First-principles data

| formula | space group | case | functional | remark | result |
|---|---|---|---|---|---|
| BaCu2Se2 | Fddd | - | r²SCAN | - | band gap pressure coefficient 37.2 meV/GPa; calculated bandgap volume deformation potential α$_{V}$ -2.24 eV; calculated a$_{V}$ (lowest direct gap) -2.24 eV; bulk modulus −V(∂P/∂V) 60.1 GPa |
| Cu2Au2In | C2/m | - | r²SCAN | - | EFG V$_{zz}$ (Cu) 1.55 ×10²¹ V/m²; asymmetry parameter η of the Cu EFG tensor 0.57; Cu NQCC (absolute value) 8.22 MHz; highest NQR transition frequency for Cu 4.33 MHz; EFG V$_{zz}$ (In) 4.83 ×10²¹ V/m²; asymmetry parameter η of the In EFG tensor 0.34 |
| W$_{4}$V$_{5}$Ta | P4/mmm | - | r²SCAN | - | Im ε$_{inter}$ at ħω = 0.5 eV 72; Im ε$_{inter}$ at ħω = 0.75 eV 30; Im ε$_{inter}$ at ħω = 1 eV 21; Im ε$_{inter}$ at ħω = 1.25 eV 21; Im ε$_{inter}$ at ħω = 1.5 eV 23; Im ε$_{inter}$ at ħω = 2 eV 22 |
| SnAl$_{3}$Au$_{4}$La$_{2}$ | P$\bar{4}$m2 | - | r²SCAN | - | unscreened Drude plasma energy 5.04 eV; minimum principal-axis bare plasma energy ħω_p,min 4.29 eV; lowest plasmon energy 12.53 eV; plasmonic quality factor −ε$_{1}$/ε$_{2}$ at 633 nm 0.12; solar absorptivity of the opaque material 41 %; light transmittance τ$_{v}$ of a 10 nm layer 26 % |
| orthorhombic TaScLa2O7 | Imma | electrons in the conduction band | HSE06 + SOC | - | absolute Seebeck coefficient S(T = 600 K) at doping level N = 1e+18 cm⁻³ -691 μV/K; absolute Seebeck coefficient S(T = 600 K) at doping level N = 1e+19 cm⁻³ -492 μV/K; absolute Seebeck coefficient S(T = 600 K) at doping level N = 1e+20 cm⁻³ -296 μV/K; absolute Seebeck coefficient S(T = 600 K) at doping level N = 1e+21 cm⁻³ -108 μV/K |
| Sc2Rh5ZnSi2 | P4/mbm | - | r²SCAN | - | absorption cross section per unit volume of a small sphere in water from 400 to 700 nm 17 μm²/μm³; absorption cross section per unit volume of a small sphere in water from 700 to 1350 nm 4.0 μm²/μm³ |
| Fe$_{4}$MgP$_{12}$O$_{36}$ | P1 | - | r2SCAN+U | metallic, and in good metals electrons carry most of the heat | ratio of bulk modulus to shear modulus 2.01; P-wave velocity V$_{P}$ 6.56 km s⁻¹; shear sound velocity 3.59 km s⁻¹; Debye velocity 4.00 km s⁻¹; Debye temperature T$_{D}$ 524 K; minimal lattice thermal conductivity (k$_{min}$) 1.5 W/(m K) |
| InZnRh$_{2}$ | P4/mmm | - | r²SCAN | - | volume per atom 14.9 A^3/atom |